Simulation summary

Formula & Space group & Case & Theory & Result & lab value \\
\hline
triclinic Ba$_{3}$SrSi$_{8}$O$_{8}$N$_{8}$ & P1 & - & HSE & electronic part of the relative permittivity (ε$_{el}$) 3.34; RI 1.83; double refraction 0.060; sub-bandgap reflectance 0.086; α$_{e}$ 39.6 Å³ per formula unit & - \\
Sr2Sb2O2Se3 & C2/m & - & HSE & electronic part of the relative permittivity (ε$_{el}$) 9.43; RI 3.07; double refraction 1.494; sub-bandgap reflectance 0.259; α$_{e}$ 38.0 Å³ per formula unit & - \\
kröhnkite-type Na$_{2}$Mn(SO$_{4}$)$_{2}$·2H$_{2}$O & - & - & HSE & electronic part of the relative permittivity (ε$_{el}$) 2.39; RI 1.55; double refraction 0.025; sub-bandgap reflectance 0.046; α$_{e}$ 14.9 Å³ per formula unit & refractive index = 1.545 (at 589 nm, middle principal value) \\
CaZr(SO4)3 & R3c & - & HSE & electronic part of the relative permittivity (ε$_{el}$) 2.38; RI 1.54; double refraction 0.005; sub-bandgap reflectance 0.045; α$_{e}$ 20.7 Å³ per formula unit & - \\
cubic perovskite potassium cadmium fluoride & - & - & HSE & electronic part of the relative permittivity (ε$_{el}$) 2.12; RI 1.45; double refraction 0.000; sub-bandgap reflectance 0.034; α$_{e}$ 5.46 Å³ per formula unit & KCdF3 (Pnma): refractive index = 1.46 (at 589 nm) \\
CH3LiO3 & Pna21 & - & r²SCAN and r²SCAN+rVV10 & electronic part of the relative permittivity (ε$_{el}$) 2.18; ε$_{0}$ − ε$_{∞}$ 1.70; RI 1.48; double refraction 0.158; sub-bandgap reflectance 0.037; α$_{e}$ 4.94 Å³ per formula unit & - \\
BiRuO4 & Cmcm & - & r²SCAN and PBEsol+U & electronic part of the relative permittivity (ε$_{el}$) 14.7; ε$_{0}$ − ε$_{∞}$ 59.7; RI 3.83; double refraction 0.891; sub-bandgap reflectance 0.343; α$_{e}$ 15.2 Å³ per formula unit & - \\
1T-hafnium diselenide & - & - & HSE & electronic part of the relative permittivity (ε$_{el}$) 8.67; RI 2.95; double refraction 0.837; sub-bandgap reflectance 0.243; α$_{e}$ 13.0 Å³ per formula unit & electronic permittivity = 8.05 (in the basal plane, infrared reflectivity), refractive index = 2.84 \\
Na3As-type sodium phosphide & - & - & HSE & electronic part of the relative permittivity (ε$_{el}$) 6.42; RI 2.53; double refraction 0.019; sub-bandgap reflectance 0.189; α$_{e}$ 14.2 Å³ per formula unit & - \\
rhombohedral CaGeTe$_{2}$ & R$\bar{3}$m & - & HSE & electronic part of the relative permittivity (ε$_{el}$) 11.43; min. optical phonon freq. (Γ point) 48 cm-1; wavenumber of the highest vibrational mode at the Brillouin zone center with TO–LO splitting 223 cm-1 & - \\
tetragonal Fe$_{2}$HfF$_{8}$ & I$\bar{4}$2m & - & HSE & electronic part of the relative permittivity (ε$_{el}$) 2.48; RI 1.57; double refraction 0.008; sub-bandgap reflectance 0.050; α$_{e}$ 10.2 Å³ per formula unit & - \\
orthorhombic MgSn$_{2}$O$_{5}$ & Cmcm & - & r²SCAN & electronic part of the relative permittivity (ε$_{el}$) 3.52; ε$_{0}$ − ε$_{∞}$ 5.82; RI 1.88; double refraction 0.034; sub-bandgap reflectance 0.093; α$_{e}$ 11.3 Å³ per formula unit & - \\
orthorhombic BaNb$_{2}$O$_{4}$ & Pbcm & - & r²SCAN & electronic part of the relative permittivity (ε$_{el}$) 8.41; ε$_{0}$ − ε$_{∞}$ 5.06; RI 2.90; double refraction 0.906; sub-bandgap reflectance 0.237; α$_{e}$ 17.0 Å³ per formula unit & - \\
tetragonal Ba$_{2}$TeF$_{2}$ & I4/mmm & - & r²SCAN and r²SCAN+rVV10 & electronic part of the relative permittivity (ε$_{el}$) 4.17; ε$_{0}$ − ε$_{∞}$ 6.81; RI 2.04; double refraction 0.199; sub-bandgap reflectance 0.117; α$_{e}$ 16.2 Å³ per formula unit & - \\
orthorhombic Ga$_{3}$Al$_{2}$P$_{3}$S$_{3}$ & Pmm2 & - & r²SCAN & electronic part of the relative permittivity (ε$_{el}$) 6.55; ε$_{0}$ − ε$_{∞}$ 2.64; RI 2.56; double refraction 0.117; sub-bandgap reflectance 0.192; α$_{e}$ 36.1 Å³ per formula unit & - \\
alpha-MoO3 & Pnma & - & HSE & electronic part of the relative permittivity (ε$_{el}$) 4.67; RI 2.16; double refraction 0.274; sub-bandgap reflectance 0.135; α$_{e}$ 6.49 Å³ per formula unit & electronic permittivity = 5.7, refractive index = 2.3 \\
Li2CrF6 & P21/c & - & r²SCAN+U and HSE06 & electronic part of the relative permittivity (ε$_{el}$) 2.42; ε$_{0}$ − ε$_{∞}$ 5.01; RI 1.55; double refraction 0.023; sub-bandgap reflectance 0.047; α$_{e}$ 7.03 Å³ per formula unit & - \\
orthorhombic ZnSn$_{2}$O$_{5}$ & Cmcm & - & r²SCAN & electronic part of the relative permittivity (ε$_{el}$) 3.86; ε$_{0}$ − ε$_{∞}$ 9.04; RI 1.96; double refraction 0.047; sub-bandgap reflectance 0.106; α$_{e}$ 12.2 Å³ per formula unit & - \\
rhombohedral BaNi$_{2}$(AsO$_{4}$)$_{2}$ & R$\bar{3}$ & - & HSE & electronic part of the relative permittivity (ε$_{el}$) 3.33; RI 1.83; double refraction 0.056; sub-bandgap reflectance 0.085; α$_{e}$ 17.6 Å³ per formula unit & - \\
hexagonal SrZnOS (strontium zinc oxysulfide) & P6$_{3}$mc & - & r²SCAN & electronic part of the relative permittivity (ε$_{el}$) 4.39; ε$_{0}$ − ε$_{∞}$ 5.77; RI 2.10; double refraction 0.177; sub-bandgap reflectance 0.125; α$_{e}$ 9.71 Å³ per formula unit & - \\
cubic C (carbon) & Fd$\bar{3}$m & - & r²SCAN0 & electronic part of the relative permittivity (ε$_{el}$) 5.53 & electronic permittivity = 5.5 (diamond, table mostly at 300 K) \\
monoclinic Cu$_{2}$UO$_{2}$(PO$_{4}$)$_{2}$ & C2/m & - & HSE & electronic part of the relative permittivity (ε$_{el}$) 3.14; RI 1.77; double refraction 0.099; sub-bandgap reflectance 0.078; α$_{e}$ 19.5 Å³ per formula unit & - \\
antiperovskite Sr$_{3}$SbN & - & - & HSE & electronic part of the relative permittivity (ε$_{el}$) 7.85; RI 2.80; double refraction 0.000; sub-bandgap reflectance 0.225; α$_{e}$ 22.8 Å³ per formula unit & - \\
tetragonal PuOF (plutonium oxyfluoride) & P4/nmm & - & r²SCAN and HSE06 & electronic part of the relative permittivity (ε$_{el}$) 3.73; ε$_{0}$ − ε$_{∞}$ 8.94; RI 1.93; double refraction 0.116; sub-bandgap reflectance 0.101; α$_{e}$ 5.15 Å³ per formula unit & - \\
hexagonal K$_{6}$MgO$_{4}$ & P6$_{3}$mc & - & r²SCAN & electronic part of the relative permittivity (ε$_{el}$) 2.93; ε$_{0}$ − ε$_{∞}$ 5.66; RI 1.71; double refraction 0.012; sub-bandgap reflectance 0.069; α$_{e}$ 19.0 Å³ per formula unit & - \\
NaCl (sodium chloride) & - & based on the r2SCAN crystal structure & r²SCAN with independent particles and HSE06's gap & electronic part of the relative permittivity (ε$_{el}$) 2.51 & electronic permittivity = 2.31 \\
orthorhombic copper zinc silicon sulfide & - & - & HSE & electronic part of the relative permittivity (ε$_{el}$) 5.99; RI 2.45; double refraction 0.073; sub-bandgap reflectance 0.176; α$_{e}$ 21.4 Å³ per formula unit & - \\
Ba4ZrSe6 & R-3c & - & HSE & electronic part of the relative permittivity (ε$_{el}$) 5.96; RI 2.44; double refraction 0.006; sub-bandgap reflectance 0.175; α$_{e}$ 51.7 Å³ per formula unit & - \\
rhombohedral Sr$_{3}$MgIrO$_{6}$ & R$\bar{3}$c & - & PBEsol+U & electronic part of the relative permittivity (ε$_{el}$) 6.41; ε$_{0}$ − ε$_{∞}$ 8.21; RI 2.53; double refraction 0.559; sub-bandgap reflectance 0.188; α$_{e}$ 22.5 Å³ per formula unit & - \\
SrAlB3O7 & Cmme & - & r²SCAN & electronic part of the relative permittivity (ε$_{el}$) 3.01; ε$_{0}$ − ε$_{∞}$ 5.88; RI 1.74; double refraction 0.011; sub-bandgap reflectance 0.072; α$_{e}$ 10.1 Å³ per formula unit & - \\
Rb4CaBr6 & R-3c & - & r²SCAN and r²SCAN+rVV10 & electronic part of the relative permittivity (ε$_{el}$) 2.65; ε$_{0}$ − ε$_{∞}$ 2.74; RI 1.63; double refraction 0.002; sub-bandgap reflectance 0.057; α$_{e}$ 34.0 Å³ per formula unit & - \\
Mg2AlTaN4 & Pmn21 & - & r²SCAN & electronic part of the relative permittivity (ε$_{el}$) 4.75; min. optical phonon freq. (Γ point) 123 cm-1; wavenumber of the highest vibrational mode at the Brillouin zone center with TO–LO splitting 876 cm-1 & - \\